Within a learned potential, Reuss's bound at 300 K, on a structure that the potential relaxed and DFT didn't, LaZrP2 (R-3m) is found to have a MLIP-predicted bulk modulus (Reuss average) at 300 K of 109.7 GPa. Within PET-OMAD, Reuss's bound at 300 K, on a structure that the potential relaxed and DFT didn't, NaLiHg2Bi2 (P-4m2) is found to have a MLIP-predicted bulk modulus (Reuss average) at 300 K of 39.4 GPa. Within PET-OMAD, Reuss's bound at 300 K (on a structure that the potential relaxed and DFT didn't), rhombohedral Pd3Tl2S2 (R-3m) is found to have a MLIP-predicted bulk modulus (Reuss average) at 300 K of 51 GPa. rhombohedral Rb5I3BrCl (R3m) was studied in a learned potential, Reuss's bound at 300 K, on a structure that the potential relaxed and DFT didn't, where its MLIP-predicted bulk modulus (Reuss average) at 300 K equals 12 GPa. Within a learned potential, Reuss's bound at 300 K, on a structure that the potential relaxed and DFT didn't, monoclinic Nd3Y(BO3)4 (Pm) is found to have a MLIP-predicted bulk modulus (Reuss average) at 300 K of 118.2 GPa. Within PET-OMat, Reuss's bound at 300 K, on a structure that the potential relaxed and DFT didn't, cubic Y3MgO (Pm-3m) is found to have a MLIP-predicted bulk modulus (Reuss average) at 300 K of 62.9 GPa. Within a learned potential, Reuss's bound at 300 K, on a structure that the potential relaxed and DFT didn't, hexagonal Zr5Ir3N (P6_3/mcm) is found to have a MLIP-predicted bulk modulus (Reuss average) at 300 K of 192 GPa. Pd2In3Pb (Pmma) was studied in a learned potential, Reuss's bound at 300 K, on a structure that the potential relaxed and DFT didn't, where its MLIP-predicted bulk modulus (Reuss average) at 300 K equals 76.8 GPa. Within a learned potential, Reuss's bound at 300 K, on a structure that the potential relaxed and DFT didn't, tetragonal Tb3Rh2Pd2In (P4/mmm) is found to have a MLIP-predicted bulk modulus (Reuss average) at 300 K of 107.5 GPa. Within a learned potential, Reuss's bound at 300 K, on a structure that the potential relaxed and DFT didn't, tetragonal TbPdCuP2 (I-4m2) is found to have a MLIP-predicted bulk modulus (Reuss average) at 300 K of 128.2 GPa. cubic LuIr2In (Fm-3m) was studied in a learned potential, Reuss's bound at 300 K, on a structure that the potential relaxed and DFT didn't, where its MLIP-predicted bulk modulus (Reuss average) at 300 K equals 173.7 GPa. Within PET-OMat, Reuss's bound at 300 K, on a structure that the potential relaxed and DFT didn't, tetragonal YRu2Si2 (I4/mmm) is found to have a MLIP-predicted bulk modulus (Reuss average) at 300 K of 146.2 GPa. Within PET-OMat, Reuss's bound at 300 K, on a structure that the potential relaxed and DFT didn't, tetragonal LaRhAlSi2 (I4mm) is found to have a MLIP-predicted bulk modulus (Reuss average) at 300 K of 96.6 GPa. Zr5Rh3H (P63/mcm) was studied in a learned potential, Reuss's bound at 300 K, on a structure that the potential relaxed and DFT didn't, where its MLIP-predicted bulk modulus (Reuss average) at 300 K equals 150.8 GPa. Within a learned potential, Reuss's bound at 300 K, on a structure that the potential relaxed and DFT didn't, TbTeBr (Pnma) is found to have a MLIP-predicted bulk modulus (Reuss average) at 300 K of 62.5 GPa. cubic Na4MoRh6Sb6 (Im-3m) was studied in a learned potential, Reuss's bound at 300 K, on a structure that the potential relaxed and DFT didn't, where its MLIP-predicted bulk modulus (Reuss average) at 300 K equals 104 GPa.